Calculated properties

Formula, Space group, Functional, Energy above hull (E_hull) [meV per atom], ρ [g cm⁻³]
tetragonal Cs2I5TeU, I4mm, r2SCAN+U, 126, 4.94